compound, symmetry, theory, ΔHf [eV/atom]
1H-CaAlSi, P-6m2, r2SCAN+rVV10, -0.5